Simulation summary

Cu2PtBr6 (R-3) | r2SCAN+rVV10 | unit-cell volume (hexagonal axes, 27 atoms): 675.5 Å³
NiRh2 (Immm) | DFT-PBEsol | unit-cell volume (6 atoms): 75.24 Å³
Cu5Ni2 (Immm, No. 71) | DFT-PBEsol | unit-cell volume (Z = 2): 153.7 Å³ | volume per atom: 10.98 Å³
TiHfGe4 (Amm2, No. 38) | DFT-PBEsol | unit-cell volume: 199.5 Å³ | number of formula units Z: 2
Ca3C3I2 (Cmcm, No. 63) | DFT-r2SCAN | unit-cell volume (32 atoms): 716.2 Å³ | volume per atom: 22.38 Å³
Bi2NdO4I (P4/mmm, No. 123) | DFT-r2SCAN | unit-cell volume (8 atoms): 154.2 Å³
HfSeS (P-3m1) | r2SCAN+D3(BJ) | unit-cell volume (Z = 4): 283.2 Å³ | volume per atom: 23.60 Å³
FeAg2Br4 (Pmn21, No. 31) | r2SCAN+U+rVV10 | unit-cell volume (14 atoms): 402.1 Å³ | volume per atom: 28.72 Å³
ordered W0.25Mo0.75O2 (Cmmm, No. 65) | DFT-PBEsol | unit-cell volume (24 atoms): 262.0 Å³ | volume per atom: 10.92 Å³
SnSi3 (C2/m) | DFT-PBEsol | unit-cell volume: 369.0 Å³ | number of formula units Z: 4 | volume per atom: 23.06 Å³
CoZrGe (P-62m, No. 189) | DFT-r2SCAN | unit-cell volume (Z = 3): 140.8 Å³
Sn7Ge5Si2 (Cm, No. 8) | DFT-r2SCAN | unit-cell volume (28 atoms): 788.7 Å³